At the r²SCAN shifted to the HSE06 gap level, BaTe3O8 (C2/c, monoclinic) shows a photon energy hν at the 1 per micron onset of direct absorption of 4.31 eV, a calculated absorption onset relative to the band gap of 0.24 eV, a photon energy hν at the 10 per micron onset of direct absorption of 4.57 eV, an α at 589 nm (direct transitions only) of 0.00 per μm and a theoretical maximum power conversion efficiency of a 0.5 μm thick solar cell from direct absorption of 0.0 %.

According to r²SCAN+rVV10 shifted to the HSE06 gap, C5H7N5O2S (P21/c) has a photon energy hν at the 1 per micron onset of direct absorption of 4.15 eV, a calculated absorption onset relative to the band gap of 0.02 eV, a photon energy hν at the 10 per micron onset of direct absorption of 4.15 eV, an α at 589 nm (direct transitions only) of 0.00 per μm and a theoretical maximum power conversion efficiency of a 0.5 μm thick solar cell from direct absorption of 0.0 %.

According to r²SCAN shifted to the HSE06 gap, CmSiBO5 (P31) has a photon energy hν at the 1 per micron onset of direct absorption of 6.74 eV, a calculated absorption onset relative to the band gap of 0.19 eV, a photon energy hν at the 10 per micron onset of direct absorption of 7.99 eV, an α at 589 nm (direct transitions only) of 0.00 per μm and a theoretical maximum power conversion efficiency of a 0.5 μm thick solar cell from direct absorption of 0.0 %.

According to r²SCAN shifted to the HSE06 gap, ZrHfGe2O8 (I-4m2, tetragonal) has a photon energy hν at the 1 per micron onset of direct absorption of 6.49 eV, a calculated absorption onset relative to the band gap of 0.20 eV, a photon energy hν at the 10 per micron onset of direct absorption of 7.05 eV, an α at 589 nm (direct transitions only) of 0.00 per μm and a theoretical maximum power conversion efficiency of a 0.5 μm thick solar cell from direct absorption of 0.0 %.

At the r²SCAN shifted to the HSE06 gap level, Tl3K2CsF6 (C2/m, monoclinic) shows a photon energy hν at the 1 per micron onset of direct absorption of 4.36 eV, a calculated absorption onset relative to the band gap of 0.03 eV, a photon energy hν at the 10 per micron onset of direct absorption of 4.84 eV, an α at 589 nm (direct transitions only) of 0.00 per μm and a theoretical maximum power conversion efficiency of a 0.5 μm thick solar cell from direct absorption of 0.0 %.

According to r²SCAN shifted to the HSE06 gap, KAcN4H8 (C2/c, monoclinic) has a photon energy hν at the 1 per micron onset of direct absorption of 4.13 eV, a calculated absorption onset relative to the band gap of 0.38 eV, a photon energy hν at the 10 per micron onset of direct absorption of 5.32 eV, an α at 589 nm (direct transitions only) of 0.00 per μm and a theoretical maximum power conversion efficiency of a 0.5 μm thick solar cell from direct absorption of 0.0 %.

According to r²SCAN+rVV10 shifted to the HSE06 gap, C8H8ClCuN2 (P-1, triclinic) has a photon energy hν at the 1 per micron onset of direct absorption of 4.48 eV, a calculated absorption onset relative to the band gap of 0.13 eV, a photon energy hν at the 10 per micron onset of direct absorption of 4.68 eV, an α at 589 nm (direct transitions only) of 0.00 per μm and a theoretical maximum power conversion efficiency of a 0.5 μm thick solar cell from direct absorption of 0.0 %.

At the r²SCAN+rVV10 shifted to the HSE06 gap level, DyCsSiS4 (P2_12_12_1, orthorhombic) (remark: 4f levels left out) shows a photon energy hν at the 1 per micron onset of direct absorption of 4.18 eV, a calculated absorption onset relative to the band gap of 0.26 eV, a photon energy hν at the 10 per micron onset of direct absorption of 4.54 eV, an α at 589 nm (direct transitions only) of 0.00 per μm and a theoretical maximum power conversion efficiency of a 0.5 μm thick solar cell from direct absorption of 0.0 %.

At the r²SCAN+rVV10 shifted to the HSE06 gap level, C20H13Cl2N3 (P-1, triclinic) shows a photon energy hν at the 1 per micron onset of direct absorption of 4.02 eV, a calculated absorption onset relative to the band gap of 0.09 eV, a photon energy hν at the 10 per micron onset of direct absorption of 4.06 eV, an α at 589 nm (direct transitions only) of 0.00 per μm and a theoretical maximum power conversion efficiency of a 0.5 μm thick solar cell from direct absorption of 0.0 %.

At the r²SCAN+U shifted to the HSE06 gap level, MnBaF6 (R-3, rhombohedral) shows a photon energy hν at the 1 per micron onset of direct absorption of 5.67 eV, a calculated absorption onset relative to the band gap of 0.13 eV, a photon energy hν at the 10 per micron onset of direct absorption of 6.32 eV, an α at 589 nm (direct transitions only) of 0.00 per μm and a theoretical maximum power conversion efficiency of a 0.5 μm thick solar cell from direct absorption of 0.0 %.

According to r²SCAN shifted to the HSE06 gap with spin–orbit coupling, XeF3 (P2_1/c, monoclinic) has a photon energy hν at the 1 per micron onset of direct absorption of 4.42 eV, a calculated absorption onset relative to the band gap of 0.10 eV, a photon energy hν at the 10 per micron onset of direct absorption of 5.90 eV, an α at 589 nm (direct transitions only) of 0.00 per μm and a theoretical maximum power conversion efficiency of a 0.5 μm thick solar cell from direct absorption of 0.0 %.

According to r²SCAN+U shifted to the HSE06 gap, Sr2Fe2F10·H2O (Cmce) has a photon energy hν at the 1 per micron onset of direct absorption of 5.32 eV, a calculated absorption onset relative to the band gap of 0.22 eV, a photon energy hν at the 10 per micron onset of direct absorption of 5.67 eV, an α at 589 nm (direct transitions only) of 0.00 per μm and a theoretical maximum power conversion efficiency of a 0.5 μm thick solar cell from direct absorption of 0.0 %.

At the r²SCAN+U shifted to the HSE06 gap level, Zr2AlFeCa3SiO12 (I-42d, tetragonal) shows a photon energy hν at the 1 per micron onset of direct absorption of 4.57 eV, a calculated absorption onset relative to the band gap of 0.11 eV, a photon energy hν at the 10 per micron onset of direct absorption of 5.13 eV, an α at 589 nm (direct transitions only) of 0.00 per μm and a theoretical maximum power conversion efficiency of a 0.5 μm thick solar cell from direct absorption of 0.0 %.

At the r²SCAN shifted to the HSE06 gap level, InNb3P6O24 (R3, rhombohedral) shows a photon energy hν at the 1 per micron onset of direct absorption of 4.64 eV, a calculated absorption onset relative to the band gap of 0.03 eV, a photon energy hν at the 10 per micron onset of direct absorption of 4.74 eV, an α at 589 nm (direct transitions only) of 0.00 per μm and a theoretical maximum power conversion efficiency of a 0.5 μm thick solar cell from direct absorption of 0.0 %.

At the r²SCAN shifted to the HSE06 gap level, TcNaF5 (C2/c, monoclinic) shows a photon energy hν at the 1 per micron onset of direct absorption of 4.32 eV, a calculated absorption onset relative to the band gap of 0.83 eV, a photon energy hν at the 10 per micron onset of direct absorption of 4.47 eV, an α at 589 nm (direct transitions only) of 0.00 per μm and a theoretical maximum power conversion efficiency of a 0.5 μm thick solar cell from direct absorption of 0.0 %.

At the r²SCAN shifted to the HSE06 gap level, YOF (Pbca) shows a photon energy hν at the 1 per micron onset of direct absorption of 6.97 eV, a calculated absorption onset relative to the band gap of 0.34 eV, a photon energy hν at the 10 per micron onset of direct absorption of 7.40 eV, an α at 589 nm (direct transitions only) of 0.00 per μm and a theoretical maximum power conversion efficiency of a 0.5 μm thick solar cell from direct absorption of 0.0 %.

At the r²SCAN shifted to the HSE06 gap level, Al2Cs2As2O7 (Imm2, orthorhombic) shows a photon energy hν at the 1 per micron onset of direct absorption of 5.25 eV, a calculated absorption onset relative to the band gap of 0.40 eV, a photon energy hν at the 10 per micron onset of direct absorption of 5.61 eV, an α at 589 nm (direct transitions only) of 0.00 per μm and a theoretical maximum power conversion efficiency of a 0.5 μm thick solar cell from direct absorption of 0.0 %.

According to r²SCAN+U shifted to the HSE06 gap, Cr2PO4Br (P2_1/c, monoclinic) has a photon energy hν at the 1 per micron onset of direct absorption of 3.59 eV, a calculated absorption onset relative to the band gap of 0.03 eV, a photon energy hν at the 10 per micron onset of direct absorption of 5.62 eV, an α at 589 nm (direct transitions only) of 0.00 per μm and a theoretical maximum power conversion efficiency of a 0.5 μm thick solar cell from direct absorption of 0.7 %.

According to r²SCAN shifted to the HSE06 gap, Nb3Bi4LiO14 (C2/c, monoclinic) has a photon energy hν at the 1 per micron onset of direct absorption of 4.07 eV, a calculated absorption onset relative to the band gap of 0.09 eV, a photon energy hν at the 10 per micron onset of direct absorption of 4.23 eV, an α at 589 nm (direct transitions only) of 0.00 per μm and a theoretical maximum power conversion efficiency of a 0.5 μm thick solar cell from direct absorption of 0.0 %.

At the r²SCAN shifted to the HSE06 gap level, farringtonite Mg3(PO4)2 (P21/c) shows a photon energy hν at the 1 per micron onset of direct absorption of 7.98 eV, a calculated absorption onset relative to the band gap of 0.86 eV, a photon energy hν at the 10 per micron onset of direct absorption of 8.80 eV, an α at 589 nm (direct transitions only) of 0.00 per μm and a theoretical maximum power conversion efficiency of a 0.5 μm thick solar cell from direct absorption of 0.0 %.

According to r²SCAN+rVV10 shifted to the HSE06 gap, EuICl (Pnma, orthorhombic) has a photon energy hν at the 1 per micron onset of direct absorption of 3.28 eV, a calculated absorption onset relative to the band gap of 0.17 eV, a photon energy hν at the 10 per micron onset of direct absorption of 4.12 eV, an α at 589 nm (direct transitions only) of 0.00 per μm and a theoretical maximum power conversion efficiency of a 0.5 μm thick solar cell from direct absorption of 2.2 %.

At the r²SCAN shifted to the HSE06 gap level, TmPO4 (I41/amd) (remark: 4f levels left out) shows a photon energy hν at the 1 per micron onset of direct absorption of 8.45 eV, a calculated absorption onset relative to the band gap of 0.32 eV, a photon energy hν at the 10 per micron onset of direct absorption of 8.59 eV, an α at 589 nm (direct transitions only) of 0.00 per μm and a theoretical maximum power conversion efficiency of a 0.5 μm thick solar cell from direct absorption of 0.0 %.

At the r²SCAN+U shifted to the HSE06 gap level, FeAgCaF6 (P4_2nm, tetragonal) shows a photon energy hν at the 1 per micron onset of direct absorption of 3.46 eV, a calculated absorption onset relative to the band gap of 0.00 eV, a photon energy hν at the 10 per micron onset of direct absorption of 3.50 eV, an α at 589 nm (direct transitions only) of 0.00 per μm and a theoretical maximum power conversion efficiency of a 0.5 μm thick solar cell from direct absorption of 1.4 %.

At the r²SCAN+rVV10 shifted to the HSE06 gap level, BiAgLi2Br6 (C2, monoclinic) shows a photon energy hν at the 1 per micron onset of direct absorption of 3.63 eV, a calculated absorption onset relative to the band gap of 0.02 eV, a photon energy hν at the 10 per micron onset of direct absorption of 3.82 eV, an α at 589 nm (direct transitions only) of 0.00 per μm and a theoretical maximum power conversion efficiency of a 0.5 μm thick solar cell from direct absorption of 0.7 %.

According to r²SCAN+U shifted to the HSE06 gap, Mn3NiO8 (R-3m, rhombohedral) has a photon energy hν at the 1 per micron onset of direct absorption of 2.96 eV, a calculated absorption onset relative to the band gap of 0.17 eV, a photon energy hν at the 10 per micron onset of direct absorption of 3.20 eV, an α at 589 nm (direct transitions only) of 0.00 per μm and a theoretical maximum power conversion efficiency of a 0.5 μm thick solar cell from direct absorption of 4.9 %.

According to r²SCAN+U shifted to the HSE06 gap, FeCuAg2F7 (C2/c, monoclinic) has a photon energy hν at the 1 per micron onset of direct absorption of 3.11 eV, a calculated absorption onset relative to the band gap of 0.02 eV, a photon energy hν at the 10 per micron onset of direct absorption of 3.22 eV, an α at 589 nm (direct transitions only) of 0.00 per μm and a theoretical maximum power conversion efficiency of a 0.5 μm thick solar cell from direct absorption of 3.4 %.

At the r²SCAN+rVV10 shifted to the HSE06 gap level, Eu2SrI6 (P-31m, trigonal) shows a photon energy hν at the 1 per micron onset of direct absorption of 3.46 eV, a calculated absorption onset relative to the band gap of 0.11 eV, a photon energy hν at the 10 per micron onset of direct absorption of 3.83 eV, an α at 589 nm (direct transitions only) of 0.00 per μm and a theoretical maximum power conversion efficiency of a 0.5 μm thick solar cell from direct absorption of 1.4 %.

At the r²SCAN+rVV10 shifted to the HSE06 gap level, CdSrRbBr5 (C2/c, monoclinic) shows a photon energy hν at the 1 per micron onset of direct absorption of 4.67 eV, a calculated absorption onset relative to the band gap of 0.07 eV, a photon energy hν at the 10 per micron onset of direct absorption of 5.29 eV, an α at 589 nm (direct transitions only) of 0.00 per μm and a theoretical maximum power conversion efficiency of a 0.5 μm thick solar cell from direct absorption of 0.0 %.

According to r²SCAN+rVV10 shifted to the HSE06 gap, YCeH2Cl4 (P-6m2, hexagonal) has a photon energy hν at the 1 per micron onset of direct absorption of 4.16 eV, a calculated absorption onset relative to the band gap of 0.02 eV, a photon energy hν at the 10 per micron onset of direct absorption of 4.17 eV, an α at 589 nm (direct transitions only) of 0.00 per μm and a theoretical maximum power conversion efficiency of a 0.5 μm thick solar cell from direct absorption of 0.0 %.

According to r²SCAN+U+rVV10 shifted to the HSE06 gap, CsYNiCl6 (P312) has a photon energy hν at the 1 per micron onset of direct absorption of 4.99 eV, a calculated absorption onset relative to the band gap of 0.33 eV, a photon energy hν at the 10 per micron onset of direct absorption of 5.06 eV, an α at 589 nm (direct transitions only) of 0.00 per μm and a theoretical maximum power conversion efficiency of a 0.5 μm thick solar cell from direct absorption of 0.0 %.

According to r²SCAN+rVV10 shifted to the HSE06 gap, Tb3CeRb4S8 (R-3m, rhombohedral) (remark: 4f levels left out) has a photon energy hν at the 1 per micron onset of direct absorption of 5.22 eV, a calculated absorption onset relative to the band gap of 2.40 eV, a photon energy hν at the 10 per micron onset of direct absorption of 5.41 eV, an α at 589 nm (direct transitions only) of 0.00 per μm and a theoretical maximum power conversion efficiency of a 0.5 μm thick solar cell from direct absorption of 2.7 %.

At the r²SCAN+rVV10 shifted to the HSE06 gap level, CH8N4O4S (P-1, triclinic) shows a photon energy hν at the 1 per micron onset of direct absorption of 7.07 eV, a calculated absorption onset relative to the band gap of 0.06 eV, a photon energy hν at the 10 per micron onset of direct absorption of 7.08 eV, an α at 589 nm (direct transitions only) of 0.00 per μm and a theoretical maximum power conversion efficiency of a 0.5 μm thick solar cell from direct absorption of 0.0 %.